Simulation summary

tetragonal Cu2EuKTe4 (space group P4mm) by r²SCAN+rVV10 → density of states at the Fermi level 0.48 per eV per atom
orthorhombic Rh2LaGe (space group Cmcm) by DFT-r2SCAN → density of states at the Fermi level 0.42 per eV per atom
orthorhombic Au2PtBa5O (space group Cmc21) by DFT-r2SCAN → density of states at the Fermi level 0.48 per eV per atom
Hf2Ru5B2Sb (space group P4/mbm) by DFT-r2SCAN → density of states at the Fermi level 0.29 per eV per atom
quadruple perovskite Mn7BiO12 (space group C2/m) by r²SCAN+U → density of states at the Fermi level 0.13 per eV per atom
trigonal Nb6CsS8 (space group P-3) by DFT-r2SCAN → density of states at the Fermi level 0.14 per eV per atom
tetragonal Rh3CrLa2As4 (space group P-4m2) by DFT-r2SCAN → density of states at the Fermi level 0.44 per eV per atom
Sr4Ga3Sn (space group Pmm2) by DFT-r2SCAN → density of states at the Fermi level 0.59 per eV per atom
Pd5ZnSi (space group P4/mmm) by DFT-r2SCAN → density of states at the Fermi level 0.36 per eV per atom
monoclinic In4Ni2La3 (space group C2/m) by DFT-r2SCAN → density of states at the Fermi level 0.43 per eV per atom
YMg4Rh (space group Pmma) by DFT-r2SCAN → density of states at the Fermi level 0.59 per eV per atom
Y4SbAs2Te (space group P2/m) by r²SCAN+rVV10 → density of states at the Fermi level 0.24 per eV per atom
Sc4CoGa3 (space group P4/mmm) by DFT-r2SCAN → density of states at the Fermi level 0.32 per eV per atom
monoclinic Pd3Y2Si2 (space group C2/m) by DFT-r2SCAN → density of states at the Fermi level 0.49 per eV per atom
YPd8 (space group I4/mmm) by DFT-r2SCAN → density of states at the Fermi level 1.05 per eV per atom
orthorhombic ordered Ba0.5Sr1.5Ga (space group Pmc21) by DFT-r2SCAN → density of states at the Fermi level 0.55 per eV per atom